Within r²SCAN, the (001) surface plane of GdAlNb2O6 (C2, No. 5) (remark: may be polar) is found to have a surface energy γ of 1.64 J/m^2.
Within r²SCAN, the (001) surface plane of Y2Al (Pnma, No. 62) (Y termination above Al) is found to have a surface energy γ of 1.24 J/m^2.